Computed values

r²SCAN gives Na₂FeN₂ in Ibam a density of electronic states at ε_F of 0.093 per eV per atom.
r²SCAN+rVV10 gives Sr₆IrAu in C2/m a density of electronic states at ε_F of 0.67 per eV per atom.